Ga$_2$ZnRh$_3$ in P$\bar{3}$m1, no. 164
functional: r2SCAN meta-GGA
free-carrier plasma frequency: 4.92 eV
root-mean-square Fermi velocity: 7.56 ×10⁵ m/s
ρ$_0$ × λ: 17.7 ×10⁻¹⁶ Ω m²
minimum unscreened plasma frequency: 4.18 eV
plasma frequency along the direction where it is highest: 5.25 eV
ρλ along the most favorable axis: 16.0 ×10⁻¹⁶ Ω m²

AgGaSn3 in C2/m
functional: r2SCAN meta-GGA
free-carrier plasma frequency: 4.61 eV
root-mean-square Fermi velocity: 7.66 ×10⁵ m/s
ρ$_0$ × λ: 19.1 ×10⁻¹⁶ Ω m²
minimum unscreened plasma frequency: 4.13 eV
plasma frequency along the direction where it is highest: 5.22 eV
ρλ along the most favorable axis: 15.1 ×10⁻¹⁶ Ω m²

Pt$_4$Nb in Imma, no. 74
functional: r2SCAN meta-GGA
free-carrier plasma frequency: 3.23 eV
root-mean-square Fermi velocity: 4.07 ×10⁵ m/s
ρ$_0$ × λ: 21.2 ×10⁻¹⁶ Ω m²
minimum unscreened plasma frequency: 2.78 eV
plasma frequency along the direction where it is highest: 3.73 eV
ρλ along the most favorable axis: 18.9 ×10⁻¹⁶ Ω m²

Al$_8$Rh$_4$Y in I4/mmm, no. 139
functional: r2SCAN meta-GGA
free-carrier plasma frequency: 3.87 eV
root-mean-square Fermi velocity: 4.52 ×10⁵ m/s
ρ$_0$ × λ: 17.0 ×10⁻¹⁶ Ω m²
minimum unscreened plasma frequency: 3.56 eV
plasma frequency along the direction where it is highest: 4.02 eV
ρλ along the most favorable axis: 15.9 ×10⁻¹⁶ Ω m²